Simulation summary

According to PET-OMAD-S (machine-learned potential), cubic AlSb has a volume of the unit cell of 233.2 Å³ and a number of formula units Z of 4.

According to vdW-DF-cx, MgScIrNi (F-43m) has a volume of the unit cell (Z = 4) of 242.3 Å³ and a volume per atom of 15.15 Å³.

According to r²SCAN, Ti3WC (Pm-3m) has a volume of the unit cell (5 atoms) of 72.20 Å³.

According to PBE0, C15 ScAl2 (Fd-3m) has a volume of the unit cell (Z = 8) of 431.5 Å³ and a volume per atom of 17.98 Å³.

According to r2SCAN+rVV10, Ba3In2S5Cl2 (I4/mmm) has a volume of the unit cell (24 atoms) of 667.2 Å³.

According to revTPSS, HfCu4Ga (F-43m) has a volume of the unit cell (Z = 4) of 320.4 Å³.

At the r2SCAN+rVV10 level, (XeF2)(IF5) (I4/m) shows a volume of the unit cell (Z = 4) of 593.3 Å³.

According to GGA-PBEsol, SnGaSbS4 (I-4m2) has a volume of the unit cell (Z = 2) of 304.5 Å³ and a volume per atom of 21.75 Å³.

According to LDA, Mg4P6Sb12S (I-43m) has a volume of the unit cell (46 atoms) of 1454 Å³ and a volume per atom of 31.61 Å³.

At the GGA-PBEsol level, Ba2HfTiSe6 (P-3m1) shows a volume of the unit cell of 259.6 Å³ and a number of formula units Z of 1.

According to r²SCAN, PdCrO2 delafossite has a volume of the unit cell (hexagonal axes, Z = 3) of 133.9 Å³.

At the r²SCAN level, W2Mo4C5Si (P3m1) shows a volume of the unit cell (Z = 1) of 132.8 Å³.

According to LAK, RuIr (R-3m) has a volume of the unit cell (hexagonal axes) of 85.99 Å³ and a number of formula units Z of 3.

According to HSE06, CuBi2F8 (C2/m) has a volume of the unit cell (Z = 2) of 318.6 Å³.

According to r²SCAN, zinc-blende ZnS (F-43m) has a volume of the unit cell of 156.6 Å³ and a number of formula units Z of 4.

At the r²SCAN level, KH2F3 (C2/c) shows a volume of the unit cell (24 atoms) of 288.5 Å³ and a volume per atom of 12.02 Å³.

At the r²SCAN level, U2Co3Si (P63/mmc) (remark: doubtful) shows a volume of the unit cell of 168.6 Å³ and a number of formula units Z of 2.

According to r2SCAN+rVV10, Ti3Ru2Al (P4/mmm) has a volume of the unit cell of 88.67 Å³ and a number of atoms in the cell of 6.

At the r²SCAN level, TaWSi4 (P4/mmm) shows a volume of the unit cell of 83.55 Å³, a number of formula units Z of 1 and a volume per atom of 13.93 Å³.

According to HSE06, Cs2MnI5Br (I4mm) has a volume of the unit cell (18 atoms) of 775.8 Å³ and a volume per atom of 43.10 Å³.

According to r²SCAN, Sm4RhSn4 (Pnma) has a volume of the unit cell of 947.2 Å³, a number of atoms in the cell of 36 and a volume per atom of 26.31 Å³.

At the r²SCAN level, YMo4N5 (C2/m) shows a volume of the unit cell of 218.6 Å³ and a number of formula units Z of 2.

At the SevenNet-l3i5+D3(BJ) (machine-learned potential) level, Bi4SeS3Te2 (Pm) shows a volume of the unit cell (10 atoms) of 287.0 Å³ and a volume per atom of 28.70 Å³.

According to RPBE, olivine-type Cd2GeO4 (Pnma) has a volume of the unit cell of 416.6 Å³ and a number of formula units Z of 4.